DFT results

Zn2SeSF2 (P1); PET-MAD-S 1.6+D3(BJ) (machine-learned potential); volume of the conventional unit cell (6 atoms): 116.6 Å³; volume per atom: 19.43 Å³
Hf₃Se₅Te (Cm); r2SCAN+rVV10; cell volume (18 atoms): 487.4 Å³; volume per atom: 27.08 Å³
MnO₅V₂ (P1̄); PBE+U; volume of the unit cell: 174.7 Å³; number of formula units Z: 2; volume per atom: 10.92 Å³
MoRu (Pmma); r²SCAN; volume of the conventional unit cell: 58.24 Å³; number of atoms in the cell: 4
Bi₂Se₃ (C2/m); r2SCAN+rVV10; cell volume: 595.4 Å³; number of atoms in the cell: 20
Ag₈Al₇HoO₁₆ (P3̄m1); r2SCANh; unit cell volume: 370.2 Å³; number of atoms in the cell: 32
CGeSi₂ (Pmn2₁); PBE; unit cell volume: 126.8 Å³; number of formula units Z: 2; volume per atom: 15.85 Å³
Al₂AsBP₂ (I4̄m2); PET-OMat-S (machine-learned potential); conventional cell volume: 220.2 Å³; number of atoms in the cell: 12
CoNi3S4 (P-43m); PBEsol; cell volume V: 126.4 Å³; number of atoms in the cell: 8
ordered Cd₀.₅Hg₀.₅S₀.₂₅Se₀.₇₅ (P3m1); Stillinger-Weber (force field); unit cell volume: 217.0 Å³; number of atoms in the cell: 8
FMn₂N (P3̄m1); r²SCAN; conventional cell volume (Z = 2): 106.1 Å³; volume per atom: 13.26 Å³
LaYSc2 (Fm-3m); r²SCAN; volume of the conventional unit cell: 477.8 Å³; number of formula units Z: 4